DFT results

DFT-r2SCAN predicts that orthorhombic Ag5Mg2Pd [Pbam, No. 55] has a reflectance (450 nm) of 47 %, a reflectance (550 nm) of 79 %, a reflectance (633 nm) of 87 % and a reflectance (650 nm) of 87 %. DFT-r2SCAN gives orthorhombic Ca3Cu4 [Cmcm, No. 63] a reflectance (450 nm) of 55 %, a reflectance (550 nm) of 69 %, a reflectance (633 nm) of 72 % and a reflectance (650 nm) of 73 %. DFT-r2SCAN predicts that La7Ru2Ge2 [Imm2] has a reflectance (450 nm) of 54 %, a reflectance (550 nm) of 56 %, a reflectance (633 nm) of 57 % and a reflectance (650 nm) of 57 %. DFT-r2SCAN predicts that monoclinic As2BaRh3 [C2/m, No. 12] has a reflectance (450 nm) of 45 %, a reflectance (550 nm) of 52 %, a reflectance (633 nm) of 54 % and a reflectance (650 nm) of 55 %. DFT-r2SCAN predicts that monoclinic C5Ti5W [C2/m, No. 12] has a reflectance (450 nm) of 43 %, a reflectance (550 nm) of 46 %, a reflectance (633 nm) of 53 % and a reflectance (650 nm) of 53 %. DFT-r2SCAN predicts that trigonal Ba3Li2O6Ta [P-3m1, No. 164] has a reflectance (450 nm) of 11 %, a reflectance (550 nm) of 10 %, a reflectance (633 nm) of 9 % and a reflectance (650 nm) of 9 %. DFT-r2SCAN gives FePd [Pmma] a reflectance (450 nm) of 54 %, a reflectance (550 nm) of 58 %, a reflectance (633 nm) of 60 % and a reflectance (650 nm) of 60 %. DFT-r2SCAN gives tetragonal IrMo3V4 [P4/mmm, No. 123] a reflectance (450 nm) of 58 %, a reflectance (550 nm) of 59 %, a reflectance (633 nm) of 61 % and a reflectance (650 nm) of 62 %. DFT-r2SCAN gives monoclinic AsGe2Ni8 [C2/m, No. 12] a reflectance (450 nm) of 45 %, a reflectance (550 nm) of 53 %, a reflectance (633 nm) of 57 % and a reflectance (650 nm) of 58 %. DFT-r2SCAN predicts that tetragonal MoRu5Sc4 [P4/mmm, No. 123] has a reflectance (450 nm) of 51 %, a reflectance (550 nm) of 50 %, a reflectance (633 nm) of 55 % and a reflectance (650 nm) of 55 %. DFT-r2SCAN predicts that tetragonal AuIn2Mg4 [I4/mmm, No. 139] has a reflectance (450 nm) of 74 %, a reflectance (550 nm) of 77 %, a reflectance (633 nm) of 81 % and a reflectance (650 nm) of 81 %. DFT-r2SCAN gives rhombohedral La3PdPt2 [R-3c, No. 167] a reflectance (450 nm) of 34 %, a reflectance (550 nm) of 42 %, a reflectance (633 nm) of 50 % and a reflectance (650 nm) of 52 %.